Simulation summary

Calculations on NiIr$_{3}$ (R$\bar{3}$m, rhombohedral) with hybrid DFT (HSE06) yield a magnetic moment of 1.05 μB/formula unit. Calculations on ErTl (Pm-3m) with HISS (remark: other calculations of this phase find no net moment) yield a total magnetic moment of 3.27 μB/formula unit. Calculations on Ca2AgMnCl8 (P2/m) with r2SCAN+U+rVV10 yield a magnetic moment of 4.00 μB/formula unit. With DFT (PBE), we obtain for CoScH$_{2}$ (Pmmm, orthorhombic) a magnetic moment per formula unit of 0.42 μB. With DFT (r2SCAN), we obtain for NiRhAl2 (Fm-3m) a magnetic moment per formula unit of 0.00 μB. With DFT (r2SCAN), we obtain for MgMn4Al8 (I4/mmm) (remark: the magnetic order is undecided) a magnetic moment of 0.00 μB per formula unit. Calculations on CoNi$_{3}$ (P6$_{3}$/mmc, hexagonal) with HSE12s (remark: doubtful: the cell isn't fully relaxed) yield a total moment μ$_{tot}$ of 5.14 μB per formula unit. Calculations on Fe$_{6}$Mn (P$\bar{6}$m2, hexagonal) with DFT (r2SCAN) yield a magnetic moment of 19.14 μB/formula unit. With DFT (r2SCAN), we obtain for Sc3ON2 (C2/m) a net magnetic moment of 0.00 μB/formula unit. Calculations on MoRbSbO$_{6}$ (Imma, orthorhombic) with DFT (r2SCAN) yield a magnetic moment per formula unit of 0.00 μB. With DFT (r2SCAN), we obtain for VLiF$_{4}$ (P2$_{1}$/c, monoclinic) a net moment per formula unit of 2.00 μB. Calculations on Bi$_{3}$SbTe$_{6}$ (C2/m, monoclinic) with r2SCAN+rVV10 yield a net moment of 0.00 μB/formula unit. Calculations on olivine-type ZnLi$_{2}$I$_{4}$ with r2SCAN+rVV10 yield a total magnetic moment of 0.00 μB per formula unit. With r2SCAN+rVV10, we obtain for Be$_{4}$HgS$_{5}$ (I$\bar{4}$, tetragonal) a net magnetic moment per f.u. of 0.00 Bohr magnetons. With DFT (r2SCAN), we obtain for Ni3B (I-4) a total moment μ$_{tot}$ of 0.00 μB per formula unit. Calculations on BiLa$_{3}$Se$_{3}$ (R3c, rhombohedral) with r2SCAN+rVV10 yield a total spin moment of 0.00 μB per formula unit.